Computed values

Ag₅GaSn (C2/c) | r2SCAN | unit-cell volume (Z = 4) 513.0 Å³